DFT results

At the r2SCAN level, the 119Sn Mössbauer spectrum of Mg14SnSi (P-6m2) shows a chemical isomer shift of tin relative to SnO2 or CaSnO3 of 2.26 mm/s, a Mössbauer quadrupole splitting of tin of -0.30 mm/s, a main component Vzz of the EFG tensor at Sn of 3.60 ×10²¹ V/m² and an EFG asymmetry (Sn) of 0.00.